Calculated properties

cubic BaNiSi in P213 by r2SCAN → unit cell volume 270.6 Å³, number of formula units Z 4
triclinic LiTa2O4(AsO4) in P1 by r2SCAN → unit cell volume 321.4 Å³, number of formula units Z 2
hexagonal CO2 in P6222 by PBE → unit cell volume 74.37 Å³, number of atoms in the cell 9
rhombohedral SnGeTeS in R3m by r2SCAN → unit cell volume (hexagonal axes) 325.8 Å³, number of formula units Z 3, volume per atom 27.15 Å³
RbK2TbCl6 in R3 by r2SCAN → cell volume (hexagonal axes, Z = 3) 1008 Å³
MnVO3 in Cmcm by r2SCAN+U → unit-cell volume 296.4 Å³, number of atoms in the cell 20
monoclinic Zr2TaC2 in C2/c by r2SCAN → cell volume V (Z = 4) 295.6 Å³, volume per atom 14.78 Å³
CaMnCoP2 in I-4m2 by PET-OMat-S (machine-learned potential) → cell volume V (Z = 2) 147.7 Å³
BaTi4Se8 in R-3m by r2SCAN+rVV10 → cell volume V (hexagonal axes, Z = 3) 1054 Å³, volume per atom 27.03 Å³
tetragonal Pt2Zn5Au in I4/mmm by r2SCAN → cell volume (Z = 2) 234.2 Å³
orthorhombic CaZn2Ga in Amm2 by r2SCAN → unit cell volume (16 atoms) 302.2 Å³
tetragonal Mg3CdO4 in P4/mmm by PBEsol → volume of the conventional unit cell 84.34 Å³, number of formula units Z 1, volume per atom 10.54 Å³
Sm3Sc3Pd2Pt in P-62m by BEEF-vdW → cell volume 215.1 Å³, number of atoms in the cell 9, volume per atom 23.90 Å³
CoNiSi4 in P4/mmm by PET-OMat-S (machine-learned potential) → cell volume V 77.65 Å³, number of atoms in the cell 6, volume per atom 12.94 Å³
trigonal Ta2Si3C5 in P3m1 by PBEsol → unit cell volume (Z = 1) 118.0 Å³
ScSI in Pmmn by revPBE+D3 (remark: it relaxed far from the starting structure) → unit cell volume 166.3 Å³, number of atoms in the cell 6